Calculated properties

Task: estimate the r2SCAN meta-GGA result for LaZn2 (Imma, orthorhombic).
Answer: pressure shift rate of the highest-frequency vibrational mode 7.6 cm-1/GPa, mode gamma of the highest-energy phonon 2.20, smallest Gruneisen parameter of phonon modes at 50 cm-1 and above 0.7 and K_0 48 GPa

Task: estimate the r2SCAN+rVV10 result for P4/mmm TiAl(110) on R-3m NaInS2(10-14).
Answer: minimum distance across the interface d_min 2.46 angstrom and interface dipole (ID) 0.766 eV

Q: What does r2SCAN meta-GGA give for hexagonal Dy(OH)3 (P63/m)?
A: The average Bader volume of Dy is 12.6 Å^3, the average Bader volume of O is 13.0 Å^3 and the average Bader volume of H is 2.7 Å^3.

Task: estimate the r2SCAN meta-GGA result for MnFeSi2 (P4/mmm).
Answer: interband imaginary permittivity ε″ at 3 eV 15 and interband imaginary permittivity ε″ at 5 eV 6.3

Task: estimate the r2SCAN+rVV10 result for PdBr2 (C2/c, monoclinic).
Answer: RMS atomic displacement (Pd, a axis, 298 K) 0.146 angstrom, rms displacement of Pd along the b axis at 298 K 0.165 angstrom, Pd c-axis RMS displacement at 298 K 0.125 angstrom, RMS atomic displacement (Br, a axis, 298 K) 0.153 angstrom, rms displacement of Br along the b axis at 298 K 0.189 angstrom and Br c-axis RMS displacement at 298 K 0.144 angstrom

Task: estimate the r2SCAN+rVV10 result for Ca3Sn2S7 (Ima2, orthorhombic).
Answer: a-axis hole mass m_h,a 1.9 m_0, hole effective mass along b 4.2 m_0 and c-axis hole mass m_h,c 5.3 m_0

Q: What does r2SCAN + spin-orbit coupling give for Co7B3 (P6_3mc, hexagonal)?
A: The κ (magnetic hardness) is 0.43, the BH_max limit is 283 kJ/m³ and the spin magnetization μ₀M is 1.23 T.

Task: estimate the HSE06 hybrid DFT result for double perovskite La2MgGeO6.
Answer: calculated smallest direct gap 6.12 eV

Q: What does HSE06 hybrid DFT give for YCo4Au3O12 (Im-3, cubic)?
A: The calculated E_gap is 2.80 eV.

Task: estimate the r2SCAN meta-GGA result for Gd2Te4O11 (C2/c, monoclinic).
Answer: largest local moment 6.87 Bohr magnetons, magnetization 0.00 T and FM stabilisation energy against the most favourable competing order -1 meV per magnetic atom

Task: estimate the r2SCAN+U result for NiCoGaO4 (P4122).
Answer: Co quadrupolar coupling magnitude 14.9 MHz, max. NQR freq. (Co) 3.20 MHz, zz component of the Ga electric-field-gradient tensor in its principal axis system -2.21 ×10²¹ V/m², η of the EFG at Ga 0.96, Ga quadrupolar coupling magnitude 9.13 MHz and max. NQR freq. (Ga) 5.22 MHz

Q: What does r2SCAN+rVV10 give for Fm-3m NaBr(110) on Cmcm InVO4(011), fit 2?
A: The work of separation per unit area is 0.600 J/m2, the minimum distance across the interface d_min is 2.19 angstrom and the interface dipole (ID) is -1.79 eV.

Q: What does r2SCAN meta-GGA give for Ni6InAl (P4/mmm)?
A: The closest Ni–Al contact distance is 2.48 angstrom, the smallest nickel–nickel separation d_min is 2.48 angstrom and the closest Ni–In contact distance is 2.56 angstrom.

Q: What does r2SCAN meta-GGA give for CaAgAsO4 (Cmcm, orthorhombic)?
A: The pressure derivative of the band gap is 3.6 meV/GPa, the calculated change in band gap per unit volumetric strain is -0.34 eV, the calculated slope of the minimum direct gap vs. ln(V/V_0) is -1.19 eV and the hydrostatic bulk modulus is 95.4 GPa.

Task: estimate the PBEsol+DMFT at 600 K with a fixed double counting, paramagnetic result for Ni4Pd (I4/m, tetragonal) (double counting: fixed, bands: pbesol, kelvin: 600).
Answer: gap in the paramagnetic DMFT spectral function 0.0 eV, DMFT mass renormalization 2.10, DMFT-calculated electronic heat capacity coefficient per f.u. 98.4 mJ/(mol K²), maximum persistent local magnetic moment along one axis in the paramagnetic state (DMFT) 0.36 Bohr magnetons and max. local √⟨m_z²⟩ (DMFT) 1.04 Bohr magnetons

Task: estimate the PET-MAD-S 1.6 (machine-learned potential) result for ZnSc2GeN4 (I-4, tetragonal).
Answer: lowest zone-center optical phonon frequency (negative if imaginary) 183.9 cm-1

Q: What does r2SCAN meta-GGA give for Hf5In3P (P63/mcm)?
A: The interband ε_2 averaged over 800–2500 nm is 29.

Task: estimate the PET-OMat-S (machine-learned potential) result for Cr3Fe (Cmcm, orthorhombic).
Answer: mean atomic volume 11.4 A^3/atom

Q: What does r2SCAN meta-GGA give for Al8C3N4 (R-3m, rhombohedral)?
A: The thermal pressure slope ∂P_th/∂T along a at room temperature is 2.0 MPa/K, the compressive thermal stress along b per unit temperature rise in a fixed cell at room temperature is 2.0 MPa/K and the temperature derivative of thermal pressure in the c direction at room temperature is 2.9 MPa/K.

Task: estimate the PBE0 result for ordered Cs0.25Rb0.5Na0.25F (Imm2, orthorhombic).
Answer: calculated direct gap E_g,dir 7.655 eV

Task: estimate the r2SCAN with HSE06 band edges result for a substitutional Ru impurity at the Al site in wurtzite AlN (at the allowed chemical potentials that minimize its formation energy).
Answer: formation energy at the VBM for charge state +3 0.30 eV, formation energy at the VBM for charge state +2 0.62 eV, formation energy at the VBM for charge state +1 1.73 eV, formation energy at the VBM for charge state 0 4.68 eV, formation energy at the VBM for charge state -1 8.37 eV and formation energy at the VBM for charge state -2 12.79 eV

Q: What does r2SCAN meta-GGA give for CaLa2YRu (P4/mmm)?
A: The ρ × λ (worst axis) is 20.5 ×10⁻¹⁶ Ω m².

Task: estimate the r2SCAN meta-GGA result for a MoPt2Si3/GaSb(100) Schottky junction.
Answer: interface energy per unit area 0.68 J/m2

Q: What does r2SCAN meta-GGA give for Cu6ZnAl5 (Immm)?
A: The Cu 3d partial density of states at the Fermi level per eV per Cu atom is 0.051, the Zn 3d partial density of states at the Fermi level per eV per Zn atom is 0.010 and the Al 3p partial density of states at the Fermi level per eV per Al atom is 0.15.

Q: What does r2SCAN meta-GGA give for Y3Ni3In (Cmcm, orthorhombic)?
A: The perceptual lightness L* is 79, the a* is 0.00, the CIELAB yellow-blue coordinate b* is 1 and the C*_ab is 1.

Q: What does r2SCAN meta-GGA give for Rb2KNpO4 (C2/m, monoclinic)?
A: The ΔE_hull is 0.0 meV/atom, the cohesive energy per atom is 4.71 eV/atom, the calculated density is 5.76 g cm⁻³ and the ΔE_f with SOC is -2.467 eV/atom.

Task: estimate the LAK result for sursassite Mn2Al3Si3O11(OH)3.
Answer: second-order elastic constant C33 289 GPa, second-order elastic constant C44 63.7 GPa and second-order elastic constant C66 95.8 GPa

Task: estimate the r2SCAN meta-GGA result for the (110) surface of ZrNb5 (Cmmm) (ending in half a plane of Zr over Nb).
Answer: mean in-plane tensile surface stress 2.0 N/m

Task: estimate the r2SCANh result for RhAl15Bi8As8 (C2, monoclinic).
Answer: net spin moment 0.00 μ_B/atom

Q: What does r2SCAN meta-GGA give for TiMn2 (P6_3/mmc, hexagonal)?
A: The high-frequency edge of the phonon DOS is 375 cm-1, the first moment of the normalized phonon density of states is 212 cm-1, the Debye temperature Θ_D based on the mean phonon frequency ⟨ω⟩ is 406 K, the largest frequency gap in the phonon band structure is 0 cm-1, the zero-point energy is 39.4 meV/atom and the specific heat at constant volume at 298 K is 0.433 J/g·K.

Task: estimate the r2SCAN meta-GGA result for DyAl3 (R-3m, rhombohedral).
Answer: electronic density of states at the Fermi level N(E_F) 0.29 per eV per atom

Task: estimate the r2SCAN meta-GGA result for BaAg2SiSe4 (I-42m, tetragonal) (under biaxial strain of +1% in the (001) plane).
Answer: mean atomic volume 26.5 A^3/atom